At the r2SCAN level, Ba₃MgO₉Sb₂ in P-3m1 shows an isochoric heat capacity (50 K) of 52 J/(mol K), an isochoric heat capacity (100 K) of 144 J/(mol K), an isochoric heat capacity (200 K) of 253 J/(mol K), an isochoric heat capacity (298 K) of 303 J/(mol K), an isochoric heat capacity (600 K) of 352 J/(mol K) and an isochoric heat capacity (1000 K) of 366 J/(mol K).

According to PBEsol+DMFT, AsLaNNi₂ in Cmcm (+3% [001]/[010] shear strain) has an electronic heat capacity coefficient γ of 10.680 mJ/(mol K²).

At the r2SCAN level, Mg4PdIn2 in Cmmm shows an energy above hull of 77 meV/atom, a cohesive energy of 2.50 eV/atom, a states at Fermi level of 0.28 per eV per atom, an unenhanced Sommerfeld coefficient of 4.62 mJ/(mol K²) and a density of 4.83 g/cm³.

At the r2SCAN level, Bi₄MgO₉ in P2/c shows a vibrational entropy (50 K) of 39 J/(mol K), a vibrational entropy (100 K) of 111 J/(mol K), a vibrational entropy (200 K) of 241 J/(mol K), a vibrational entropy (298 K) of 346 J/(mol K), a vibrational entropy (600 K) of 563 J/(mol K) and a vibrational entropy (1000 K) of 735 J/(mol K).

At the r2SCAN level, Al₅Ni₃Y₂ in Cmc2₁ shows an energy above hull of 101 meV/atom, a cohesive energy of 4.60 eV/atom, a states at Fermi level of 0.45 per eV per atom, an unenhanced Sommerfeld coefficient of 10.6 mJ/(mol K²) and a density of 4.93 g/cm³.

At the r2SCAN+U level, BaF₂Fe₂O₇P₂ in Pmmn shows an isochoric heat capacity (50 K) of 48 J/(mol K), an isochoric heat capacity (100 K) of 122 J/(mol K), an isochoric heat capacity (200 K) of 206 J/(mol K), an isochoric heat capacity (298 K) of 251 J/(mol K), an isochoric heat capacity (600 K) of 311 J/(mol K) and an isochoric heat capacity (1000 K) of 333 J/(mol K).

At the PBEsol+DMFT level, Ni₂V in I4/mmm shows an electronic heat capacity coefficient γ of 7.158 mJ/(mol K²).

According to r2SCAN, Sc3Cu2Zn in P-3m1 has an energy above hull of 7 meV/atom, a cohesive energy of 3.87 eV/atom, a states at Fermi level of 0.63 per eV per atom, an unenhanced Sommerfeld coefficient of 8.88 mJ/(mol K²) and a density of 5.19 g/cm³.

According to PBEsol+DMFT, AuNiPt₄(1 1 0) surface in P4/mmm (7.8 Å thin film) has an electronic heat capacity coefficient γ of 36.546 mJ/(mol K²).

According to r2SCAN, TiNb4Al in P21/m has an energy above hull of 84 meV/atom, a cohesive energy of 5.77 eV/atom, a states at Fermi level of 1.00 per eV per atom, an unenhanced Sommerfeld coefficient of 14.16 mJ/(mol K²) and a density of 7.07 g/cm³.

According to r2SCAN, AlAu₁₂In₃ in P4/mmm has an energy above hull of 44 meV/atom, a cohesive energy of 3.37 eV/atom, a states at Fermi level of 0.31 per eV per atom, an unenhanced Sommerfeld coefficient of 11.7 mJ/(mol K²), a density of 15.77 g/cm³ and a formation energy with spin-orbit coupling of -0.131 eV/atom.

According to r2SCAN, Ba₂Ge₄Mg₃Zn in P-4m2 has an energy above hull of 51 meV/atom, a cohesive energy of 3.10 eV/atom, a states at Fermi level of 0.21 per eV per atom, an unenhanced Sommerfeld coefficient of 5.1 mJ/(mol K²) and a density of 4.89 g/cm³.